Simulation summary

Formula  Symmetry  System  Functional  Energy of adsorption of oxygen from D4-corrected HSE06 [eV]
Nb-W compound Nb3W  #225  (110) facet  the study of adsorption in HSE06+D4 (starting from r²SCAN's structures)  -2.41